Simulation summary

We ran PET-OMAD-S+D3(BJ) (machine-learned potential) on ScNaTe2 (space group #160) and found that its unit-cell volume (hexagonal axes, Z = 3) is 353.4 Å³.
When InGa2Sb3 (space group #119) is calculated with PBE, the unit cell volume is 383.2 Å³, the number of atoms in the cell is 12 and the volume per atom is 31.93 Å³.
When MnFe2Ge2 (space group #51) is calculated with r²SCAN, the unit cell volume (Z = 2) is 140.8 Å³.
When Na2ZnSnS4 (space group #82) is calculated with r²SCAN, the unit-cell volume (16 atoms) is 393.1 Å³.
We ran r²SCAN on Be2B2O5 (space group #33) and found that its conventional cell volume (Z = 4) is 256.7 Å³.
When Cu10Si3 (space group #176) is calculated with r²SCAN, the unit-cell volume is 308.9 Å³, the number of atoms in the cell is 26 and the volume per atom is 11.88 Å³.
When GaBN2 (space group #156) is calculated with PBEsol, the unit cell volume (Z = 1) is 34.21 Å³.
When Mo8Pd (space group I4/mmm) is calculated with EAM (force field), the conventional cell volume (18 atoms) is 283.1 Å³.
When NaCdAs (space group #189) is calculated with r²SCAN, the unit-cell volume is 199.7 Å³ and the number of atoms in the cell is 9.
When YbCuIn5 (space group P4/mmm) is calculated with r²SCAN, the volume of the unit cell (7 atoms) is 161.4 Å³.
We ran PET-OMAD-S (machine-learned potential) on Rb3KHg2Pb2 (space group Pm) and found that its unit cell volume is 324.7 Å³ and its number of formula units Z is 1.
When ZnBe(CN2)2 (space group #21) is calculated with HSE06, the unit cell volume (16 atoms) is 180.0 Å³ and the volume per atom is 11.25 Å³.
When SrBiCl (space group #129) is calculated with r2SCAN+rVV10, the unit cell volume (6 atoms) is 180.5 Å³.
When ThNiSi2 (space group #63) is calculated with r²SCAN, the cell volume V (16 atoms) is 277.0 Å³ and the volume per atom is 17.31 Å³.
When VCrFe6 (space group #200) is calculated with r²SCAN, the cell volume V (Z = 1) is 97.76 Å³.
When Zn2As3Br (space group #15) is calculated with r2SCAN+D3(BJ)-ATM, the volume of the unit cell is 534.2 Å³ and the number of formula units Z is 4.